Simulation summary

At the DFT (r2SCAN) level, Ba5In5Si [P-6m2] (remark: metallic, and in good metals electrons carry most of the heat) shows a K/G of 2.24, a longitudinal acoustic velocity of 2.96 km/s, a shear-wave speed cs of 1.57 km/s, an average sound velocity of 1.75 km/s, a TD of 159 K and a κL,min of 0.31 W/(m·K).
At the DFT (r2SCAN) level, Ru2Y3La2 [C2/m] (remark: metallic, and in good metals electrons carry most of the heat) shows a K/G of 1.99, a longitudinal acoustic velocity of 3.51 km/s, a shear-wave speed cs of 1.93 km/s, an average sound velocity of 2.15 km/s, a TD of 210 K and a κL,min of 0.44 W/(m·K).